CuTc/a-ZrO2 stack
functional: r2SCAN with HSE06 band edges
remark: a learned potential made the glass; doubtful
EF − Ev at the interface: 3.793 eV

crystalline Ta3Ti/a-ZrO2 stack, with 7 interfacial O atoms per nm²
functional: r2SCAN with HSE06 band edges
remark: a learned potential made the glass; doubtful
EF − Ev at the interface: 3.952 eV

MgRu/a-HfO2 stack
functional: r2SCAN with HSE06 band edges
remark: a learned potential made the glass; doubtful
EF − Ev at the interface: 4.518 eV

Ca3Ti/a-Al2O3 stack
functional: r2SCAN with HSE06 band edges
remark: a learned potential made the glass; doubtful
EF − Ev at the interface: 5.18 eV